First-principles data

When ThBaAs2 (#166) (elements: metals) is calculated with r2SCAN, the minimum swap energy ΔE_swap over pairs of unlike atoms is 1.52 eV.
When Ta4MnSi3 (I4/mcm) (elements: metals) is calculated with r2SCAN, the minimum swap energy ΔE_swap over pairs of unlike atoms is 0.72 eV.
When AlBa3N3 (#2) is calculated with HSE06, the minimum swap energy ΔE_swap over pairs of unlike atoms is 3.14 eV.
When AlCdCuTe3 (#8) is calculated with r²SCAN+rVV10, the minimum swap energy ΔE_swap over pairs of unlike atoms is 0.19 eV.
When Li3LaSb2 (P-3m1) (elements: metals) is calculated with r2SCAN, the minimum swap energy ΔE_swap over pairs of unlike atoms is 2.10 eV.
When L12 Ni3Ge is calculated with r2SCAN, the minimum swap energy ΔE_swap over pairs of unlike atoms is 1.72 eV.
When RhZn2TlSe4 (#164) (elements: metals) is calculated with HSE06, the minimum swap energy ΔE_swap over pairs of unlike atoms is 2.40 eV.
When chalcopyrite LiInTe2 (I-42d) is calculated with r2SCAN, the minimum swap energy ΔE_swap over pairs of unlike atoms is 0.93 eV.